{"formula": "chalcopyrite BeGeN2", "xc": "GLLB-SC", "harmonic mean of the directional hole effective masses [m0]": 0.567}
{"formula": "Ba2ZnTeO6", "sg": "Fm-3m", "case": "negative charge carriers (e⁻)", "xc": "HSE06 + spin-orbit coupling", "thermoelectric power at 600 K and a carrier density of 1e+18 cm⁻³ [μV K⁻¹]": -406, "thermoelectric power at 600 K and a carrier density of 1e+19 cm⁻³ [μV K⁻¹]": -216, "thermoelectric power at 600 K and a carrier density of 1e+20 cm⁻³ [μV K⁻¹]": -71}